Computed values

Compound & Space group & System & Theory & Remark & Result \\
\hline
AgSe2Tm & P212121, #19 & Br(Se) center, Wyckoff 4a (0.23, 0.58, 0.73), at the chemical potential limit that most favors the defect & r2SCAN with HSE06 band edges & - & energy of defect formation with the Fermi level at the gap centre 0.97 eV \\
Rh(001) in contact with scheelite-type CaWO4(112) & - & - & r2SCAN+rVV10 & - & equilibrium interfacial distance d0 1.40 angstrom \\
SrCa2N2 & P-3m1 & - & DFT (r2SCAN) & - & frequency of the highest phonon mode 535 cm^-1; highest LO phonon frequency at Γ 535 cm^-1; average phonon frequency ⟨ω⟩ 240 cm^-1; TD derived from the average phonon frequency 459 K; width of the largest phonon bandgap 0 cm^-1; ZPVE 44.5 meV/atom \\
FeMnO8P2 & Pmn21, #31 & T/K = 600 & r2SCAN+U & - & cutoff frequency for 50% of the phonon heat transport 68 cm^-1; cutoff frequency for 90% of the phonon heat transport 215 cm^-1 \\
AuMg2Pd9 & P4/mmm, #123 & - & DFT (r2SCAN) & - & electric field gradient (EFG) Vzz at magnesium nuclei -0.03 ×10²¹ V/m² \\
InNi3Sc3 & Cmcm, #63 & - & DFT (r2SCAN) & - & width of the energy range where the principal components of Re ε differ in sign 0.00 eV; average interband dielectric loss factor ε″ over the 800–2500 nm band 41 \\
TaNb2W5 & Amm2 & - & DFT (r2SCAN) & - & calculated density 16.10 g/cm^3; mean nearest-neighbour (NN) spacing 2.775 angstrom; unit-cell edge length a 6.426 angstrom; cell parameter along the b axis 6.419 angstrom; unit-cell parameter c 12.86 angstrom \\
L21 Au2HfIn & - & (111) facet, terminated by Au over Hf & DFT (r2SCAN) & - & E_vac − EF 5.03 eV \\
AlHf8 & I4/mmm, #139 & - & PET-OMat-S (machine-learned potential) & - & V/N 21.6 Å^3/atom \\
AuBiO8W2 & I-4, #82 & - & SCAN & doubtful: it includes the strain energy of another functional's geometry & enthalpy of formation -1.66 eV/atom \\
Ga3Al3P4N2 & P3m1 & - & TM & doubtful: the cell isn't fully relaxed & V/N 16.7 Å^3/atom \\
BaNbS6Ta & P3, #143 & - & r2SCAN+rVV10 & - & second-order elastic constant C11 84.9 GPa; second-order elastic constant C12 37.4 GPa; second-order elastic constant C13 12.6 GPa; second-order elastic constant C33 36.8 GPa; second-order elastic constant C44 6.9 GPa; second-order elastic constant C14 0.4 GPa \\
AuLa2Ni4P3 & P-4m2, #115 & - & DFT (r2SCAN) & - & ε2 at 0.5 eV excluding the intraband (Drude) term 46; ε2 at 0.75 eV excluding the intraband (Drude) term 26; ε2 at 1 eV excluding the intraband (Drude) term 22; ε2 at 1.25 eV excluding the intraband (Drude) term 25; ε2 at 1.5 eV excluding the intraband (Drude) term 21; ε2 at 2 eV excluding the intraband (Drude) term 15 \\
AlCV3 & Cmcm, #63 & - & DFT (r2SCAN) & - & g(EF) 0.43 per eV per atom \\
Rb2GeF6 & P63mc & - & DFT (r2SCAN) & - & ΔE_hull 0.0 meV/atom; cohesive energy 4.19 eV/atom; calculated density 4.06 g/cm^3 \\
Ba5Sn3 & I4/mcm, #140 & (112) facet & DFT (r2SCAN) & - & E_vac − E_VBM 1.97 eV \\